DFT results

PBE+D3(BJ) run on WPtS2Se2 (space group P-3m1) finished: conventional cell volume = 113.9 Å³, number of atoms in the cell = 6, volume per atom = 18.99 Å³
PET-MAD-S 1.6 (machine-learned potential) run on BiO2 (space group C2/c) finished: volume of the conventional unit cell (24 atoms) = 341.8 Å³
PET-OMat-S (machine-learned potential) run on Ag2B2SeTe3 (space group #5) finished: volume of the unit cell = 372.3 Å³, number of formula units Z = 2
r²SCAN run on Hg4TeSe2S (space group #111) finished: unit cell volume = 241.5 Å³, number of formula units Z = 1
r²SCAN run on AlZn4Sr (space group #65) finished: volume of the unit cell (12 atoms) = 222.1 Å³, volume per atom = 18.51 Å³
SevenNet-0 (machine-learned potential) run on BiTa (space group #109) finished: cell volume (Z = 4) = 192.2 Å³
MS0 run on Ti2P (space group #62) finished: cell volume V (12 atoms) = 177.3 Å³, volume per atom = 14.78 Å³
r2SCAN+rVV10 run on InSn2Te4 (space group I-42d) finished: unit cell volume = 946.4 Å³, number of formula units Z = 4, volume per atom = 33.80 Å³
GGA-PBEsol run on GaNi6Ca2C (space group #166) finished: cell volume V (hexagonal axes) = 415.0 Å³, number of atoms in the cell = 30
optPBE-vdW run on BeGePAs (space group #24) finished: unit cell volume (Z = 4) = 307.9 Å³, volume per atom = 19.24 Å³
r²SCAN run on YKS2 (space group #164) finished: unit-cell volume (4 atoms) = 105.0 Å³
r²SCAN run on Ni2Gd2GeSi (space group #187) finished: volume of the unit cell = 113.1 Å³, number of formula units Z = 1